Crystal; Space group; Theory; Result; measured
triclinic ZnCoPO₅H; P1̄, #2; harmonic phonons (r2SCAN+U, with PBEsol+U's Born charges); "vibrational contribution to the entropy at T = 298 K from r2SCAN with a Hubbard U correction 151.2 J/(mol K); min ωph(q) over cell-doubling q (r2SCAN+U, < 0 if imaginary) 37 1/cm; ratio of upper to lower edge of the lowest phonon band gap (r2SCAN+U, 1 if no gap) 1.06; highest Γ-point phonon frequency without LO-TO splitting (r2SCAN+U) 3592 1/cm; frequency of the most unstable phonon mode from r²SCAN+U (negative, or 0 if all modes are stable) 0 1/cm; lowest optical phonon frequency at Γ from r2SCAN+U (negative if imaginary) 87 1/cm"; -
gamma-FeLiO₂; I4₁/amd, #141; harmonic phonons (r2SCAN+U, with PBE+U's Born charges); "vibrational contribution to the entropy at T = 298 K from r2SCAN with a Hubbard U correction 66.8 J/(mol K); min ωph(q) over cell-doubling q (r2SCAN+U, < 0 if imaginary) 116 1/cm; ratio of upper to lower edge of the lowest phonon band gap (r2SCAN+U, 1 if no gap) 1; highest Γ-point phonon frequency without LO-TO splitting (r2SCAN+U) 535 1/cm; frequency of the most unstable phonon mode from r²SCAN+U (negative, or 0 if all modes are stable) 0 1/cm; lowest optical phonon frequency at Γ from r2SCAN+U (negative if imaginary) 145 1/cm"; FeLiO2 (phase not stated): standard entropy 75.3 J/(mol K) (298 K)
HgMnF6; R-3; harmonic phonons (r2SCAN+U, with PBE+U's Born charges); "vibrational contribution to the entropy at T = 298 K from r2SCAN with a Hubbard U correction 217.6 J/(mol K); min ωph(q) over cell-doubling q (r2SCAN+U, < 0 if imaginary) 27 1/cm; ratio of upper to lower edge of the lowest phonon band gap (r2SCAN+U, 1 if no gap) 1.15; highest Γ-point phonon frequency without LO-TO splitting (r2SCAN+U) 606 1/cm; frequency of the most unstable phonon mode from r²SCAN+U (negative, or 0 if all modes are stable) 0 1/cm; lowest optical phonon frequency at Γ from r2SCAN+U (negative if imaginary) 105 1/cm"; -
monoclinic MoCeBO₆; P2₁/c, #14; harmonic phonons (r2SCAN+U, with PBEsol+U's Born charges); "vibrational contribution to the entropy at T = 298 K from r2SCAN with a Hubbard U correction 177.3 J/(mol K); min ωph(q) over cell-doubling q (r2SCAN+U, < 0 if imaginary) 38 1/cm; ratio of upper to lower edge of the lowest phonon band gap (r2SCAN+U, 1 if no gap) 1.08; highest Γ-point phonon frequency without LO-TO splitting (r2SCAN+U) 1450 1/cm; frequency of the most unstable phonon mode from r²SCAN+U (negative, or 0 if all modes are stable) 0 1/cm; lowest optical phonon frequency at Γ from r2SCAN+U (negative if imaginary) 55 1/cm"; -
orthorhombic V₃CaO₇; Pnma, #62; harmonic phonons (r2SCAN+U, with PBEsol+U's Born charges); "vibrational contribution to the entropy at T = 298 K from r2SCAN with a Hubbard U correction 196 J/(mol K); min ωph(q) over cell-doubling q (r2SCAN+U, < 0 if imaginary) 36 1/cm; ratio of upper to lower edge of the lowest phonon band gap (r2SCAN+U, 1 if no gap) 1.32; highest Γ-point phonon frequency without LO-TO splitting (r2SCAN+U) 1068 1/cm; frequency of the most unstable phonon mode from r²SCAN+U (negative, or 0 if all modes are stable) 0 1/cm; lowest optical phonon frequency at Γ from r2SCAN+U (negative if imaginary) 60 1/cm"; -
monoclinic Co₂NiLi₆O₆F₃; P2₁/c, #14; harmonic phonons (r2SCAN+U, with PBEsol+U's Born charges); "vibrational contribution to the entropy at T = 298 K from r2SCAN with a Hubbard U correction 263 J/(mol K); ratio of upper to lower edge of the lowest phonon band gap (r2SCAN+U, 1 if no gap) 1; frequency of the most unstable phonon mode from r²SCAN+U (negative, or 0 if all modes are stable) 0 1/cm; average phonon frequency (r2SCAN+U) 390 1/cm; highest r2SCAN+U phonon frequency 699 1/cm; zero-point vibrational energy (ZPVE) calculated with r2SCAN+U 72.6 meV atom⁻¹"; -
monoclinic V₂Co₂O₇; P2₁/c, #14; harmonic phonons (r2SCAN+U, with PBEsol+U's Born charges); "vibrational contribution to the entropy at T = 298 K from r2SCAN with a Hubbard U correction 202 J/(mol K); min ωph(q) over cell-doubling q (r2SCAN+U, < 0 if imaginary) 56 1/cm; ratio of upper to lower edge of the lowest phonon band gap (r2SCAN+U, 1 if no gap) 1.23; highest Γ-point phonon frequency without LO-TO splitting (r2SCAN+U) 956 1/cm; frequency of the most unstable phonon mode from r²SCAN+U (negative, or 0 if all modes are stable) 0 1/cm; lowest optical phonon frequency at Γ from r2SCAN+U (negative if imaginary) 102 1/cm"; -
Li9Cr2F15; P-1; harmonic phonons (r2SCAN+U, with PBEsol+U's Born charges); "vibrational contribution to the entropy at T = 298 K from r2SCAN with a Hubbard U correction 491 J/(mol K); min ωph(q) over cell-doubling q (r2SCAN+U, < 0 if imaginary) 26 1/cm; ratio of upper to lower edge of the lowest phonon band gap (r2SCAN+U, 1 if no gap) 1; highest Γ-point phonon frequency without LO-TO splitting (r2SCAN+U) 659 1/cm; frequency of the most unstable phonon mode from r²SCAN+U (negative, or 0 if all modes are stable) 0 1/cm; lowest optical phonon frequency at Γ from r2SCAN+U (negative if imaginary) 52 1/cm"; -
orthorhombic Sr₂Fe₂F₁₀·H₂O; Cmce, #64; harmonic phonons (r2SCAN+U, with PBEsol+U's Born charges); "vibrational contribution to the entropy at T = 298 K from r2SCAN with a Hubbard U correction 384 J/(mol K); min ωph(q) over cell-doubling q (r2SCAN+U, < 0 if imaginary) 39 1/cm; ratio of upper to lower edge of the lowest phonon band gap (r2SCAN+U, 1 if no gap) 1.12; highest Γ-point phonon frequency without LO-TO splitting (r2SCAN+U) 3360 1/cm; frequency of the most unstable phonon mode from r²SCAN+U (negative, or 0 if all modes are stable) 0 1/cm; lowest optical phonon frequency at Γ from r2SCAN+U (negative if imaginary) 60 1/cm"; -
rhombohedral FeBiO₃; R3c, #161; harmonic phonons (r2SCAN+U, with PBE+U's Born charges); "vibrational contribution to the entropy at T = 298 K from r2SCAN with a Hubbard U correction 118.0 J/(mol K); min ωph(q) over cell-doubling q (r2SCAN+U, < 0 if imaginary) 54 1/cm; ratio of upper to lower edge of the lowest phonon band gap (r2SCAN+U, 1 if no gap) 1.23; highest Γ-point phonon frequency without LO-TO splitting (r2SCAN+U) 654 1/cm; frequency of the most unstable phonon mode from r²SCAN+U (negative, or 0 if all modes are stable) 0 1/cm; lowest optical phonon frequency at Γ from r2SCAN+U (negative if imaginary) 80 1/cm"; highest zone-centre phonon 525 cm⁻¹ (rhombohedral R3c, bulk sample, E mode, Raman spectroscopy)